Ga4GeBi2Se (space group I-42m) / SevenNet-0 (machine-learned potential) / frequency of the lowest Γ-point optical mode (negative values denote imaginary frequencies): 48.26 cm^-1
Ra2CdSeO6 (space group Fm-3m) / DFT (PBEsol) / frequency of the lowest Γ-point optical mode (negative values denote imaginary frequencies): 96.74 cm^-1
ZnCd3STe3 (space group P3m1) / DFT-LDA / frequency of the lowest Γ-point optical mode (negative values denote imaginary frequencies): 23.01 cm^-1
TiP2O6F2 (space group P-3) / SevenNet-l3i5+D3(BJ) (machine-learned potential) / frequency of the lowest Γ-point optical mode (negative values denote imaginary frequencies): 72.12 cm^-1
HfAuCu (space group P4/nmm) / PET-OMat-S (machine-learned potential) / frequency of the lowest Γ-point optical mode (negative values denote imaginary frequencies): 64.17 cm^-1
Y2Cl2I3Br (space group P1), on the lattice of Sc2Cl2I3Br / r2SCAN+D3(BJ) / frequency of the lowest Γ-point optical mode (negative values denote imaginary frequencies): 45.23 cm^-1
BaCuSi2 (space group R-3m) / PET-OMAD-S (machine-learned potential) / frequency of the lowest Γ-point optical mode (negative values denote imaginary frequencies): 117.9 cm^-1
cristobalite-type BAsO4, +2.4% biaxial strain in the (110) plane / PET-MAD-S 1.6 (machine-learned potential) / frequency of the lowest Γ-point optical mode (negative values denote imaginary frequencies): 198.9 cm^-1 / directionally averaged lattice thermal conductivity κ_L at 300 K: 41.08 W/m·K / lattice thermal conductivity κ_⊥ (normal to c) at 300 K: 42.85 W/m·K / lattice contribution to the c-axis thermal conductivity at 300 K: 37.53 W/m·K / isotropic average of the lattice thermal conductivity tensor at 300 K in the absence of isotopic disorder: 41.20 W/m·K
Ge3Sn4 (space group R3m) / DFT (PBEsol) (remark: metallic, and in good metals electrons carry most of the heat; the lattice part leaves out scattering by electrons, so may be too high) / frequency of the lowest Γ-point optical mode (negative values denote imaginary frequencies): 23.50 cm^-1 / directionally averaged lattice thermal conductivity κ_L at 300 K: 7.651 W/m·K / lattice contribution to the c-axis thermal conductivity at 300 K: 5.578 W/m·K
La2CdO2 (space group I4/mmm) / vdW-DF3-opt1 / frequency of the lowest Γ-point optical mode (negative values denote imaginary frequencies): 68.47 cm^-1
LaY3O6 (space group R3) / r2SCAN meta-GGA / frequency of the lowest Γ-point optical mode (negative values denote imaginary frequencies): 127.8 cm^-1 / ⟨ε_∞⟩: 3.991 / orientationally averaged refractive index in the long-wavelength limit: 1.998 / birefringence (n_e − n_o): -0.053
Ta2WVP4 (space group P-6m2) / DFT (PBEsol) / frequency of the lowest Γ-point optical mode (negative values denote imaginary frequencies): 103.9 cm^-1 / e-ph resistivity at 300 K (I ∥ ab): 24.83 uOhm cm / phonon-limited resistivity along the c axis at 300 K: 25.63 uOhm cm / electron-phonon coupling constant λ: 0.238 / electron mean free path at 300 K: 9.732 nm
AlP (space group P42/mnm), -1.5% uniaxial strain along [001] / r2SCAN meta-GGA / frequency of the lowest Γ-point optical mode (negative values denote imaginary frequencies): 50.92 cm^-1 / directionally averaged lattice thermal conductivity κ_L at 300 K: 53.58 W/m·K / lattice thermal conductivity κ_⊥ (normal to c) at 300 K: 45.99 W/m·K / lattice contribution to the c-axis thermal conductivity at 300 K: 68.75 W/m·K / isotropic average of the lattice thermal conductivity tensor at 300 K in the absence of isotopic disorder: 53.58 W/m·K [experimental value: unstrained AlP (sphalerite, F-43m): thermal conductivity 92 W/(m K) (300 K); unstrained AlP (zincblende, F-43m): thermal conductivity 0.9 W/(cm K)]
Ta3Nb3As3Sb2P (space group C2), at 4 GPa / PET-MAD-S 1.6 (machine-learned potential) / frequency of the lowest Γ-point optical mode (negative values denote imaginary frequencies): 84.64 cm^-1
In2Al3P2Sb3 (space group R3m), at 2 GPa / DFT (PBEsol) / frequency of the lowest Γ-point optical mode (negative values denote imaginary frequencies): 26.55 cm^-1
La3YSb4 (space group Cmmm) / MACE-MPA-0 (machine-learned potential) / frequency of the lowest Γ-point optical mode (negative values denote imaginary frequencies): 60.39 cm^-1